Simulation summary

monoclinic Sm₃OSF₅ (Pm) by DFT (r2SCAN) → E_form -4.1 eV/atom
CdHfN2 (R-3m) by DFT-LDA → E_form -1.3 eV/atom
tetragonal Fe-Co-Ga compound FeCo₄Ga₃ (P4/mmm) by DFT (PBEsol) → E_form -0.3 eV/atom
triclinic C₁₃H₁₁CuN₃O₂S (P1̄) by r2SCAN+rVV10 → E_form -0.1 eV/atom